DFT results

We ran DFT-r2SCAN on Sr2P7Br (P21/m) and found that its unit cell volume (20 atoms) is 481.8 Å³.
We ran MACE-MPA-0 (machine-learned potential) on tetragonal Cu₂La₂Se₅ (P4₂/m, tetragonal) and found that its volume of the unit cell (18 atoms) is 453.3 Å³ and its volume per atom is 25.18 Å³.
When Tl2MnF6 (P4/nmm) is calculated with r2SCAN+U, the unit cell volume is 312.7 Å³ and the number of atoms in the cell is 18.
We ran DFT-r2SCAN on monoclinic AlPtNi₄ (C2/m, monoclinic) and found that its conventional cell volume (24 atoms) is 282.7 Å³.
We ran DFT-r2SCAN on monoclinic Ga₂In₅Ca₄ (P2/m, monoclinic) and found that its cell volume V (Z = 1) is 286.7 Å³ and its volume per atom is 26.06 Å³.
When trigonal W₈Ta₃Zr (P3m1, trigonal) is calculated with DFT-r2SCAN, the cell volume V is 211.4 Å³, the number of formula units Z is 1 and the volume per atom is 17.62 Å³.
We ran DFT-PBEsol on tetragonal ordered LaGa₀.₅Al₀.₅O₃ (I4/m, tetragonal) and found that its conventional cell volume is 224.2 Å³ and its number of atoms in the cell is 20.
We ran DFT-r2SCAN on orthorhombic MnMgBaS₃ (Cmcm, orthorhombic) and found that its unit cell volume is 544.3 Å³, its number of formula units Z is 4 and its volume per atom is 22.68 Å³.